Computed values

ScZrP2 (P4/mmm), Sb substituting for P (next to 2 Sc and 4 Zr), 1 in 16
functional: r2SCAN+SOC
substitution energy: 2.03 eV

Cu6PdMg12 (Im-3, no. 204)
functional: r²SCAN
η_Q(Cu): 0.54
size of the Cu NMR quadrupolar coupling C_Q: 8.46 MHz
highest zero-field quadrupole resonance frequency of the Cu nuclei: 4.43 MHz

amorphous Sb19Ge12Te69
functional: r2SCAN+rVV10
remark: a learned potential made the glass
mass density ρ_m: 5.693 g/cm3
Young's modulus (Y): 20.199 GPa
mean coordination number: 2.592
bond length averaged over all bonds: 2.805 Å
formation energy: 0.030 eV per atom

shortite Na2Ca2C3O9, evaluated at temperature T = 300 K
functional: r²SCAN
lattice thermal conductivity along the a axis: 1.9 W m-1 K-1
phonon thermal conductivity parallel to c: 1.5 W m-1 K-1

UCa3O6 (R-3, no. 148)
functional: r²SCAN
mean Ca Bader volume: 12.4 Å^3
mean U Bader volume: 14.3 Å^3
mean O Bader volume: 16.8 Å^3

NiAs-type CoSe (P6_3/mmc, no. 194)
functional: r²SCAN
occupation n_3d per Co atom: 7.7
Co 3d-band center vs. E_F (occupied states): -2.01 eV
occupation n_4p per Se atom: 4.6
Se 4p-band center vs. E_F (occupied states): -4.36 eV

Cu2GeTe3 (Imm2)
functional: r2SCAN+rVV10
density of states at the Fermi energy including spin-orbit interaction: 0.14 per eV per atom

KHS (Cmcm, no. 63)
functional: HSE
unit-cell parameter a: 4.740 Å
b: 7.034 Å
length of lattice vector c: 8.382 Å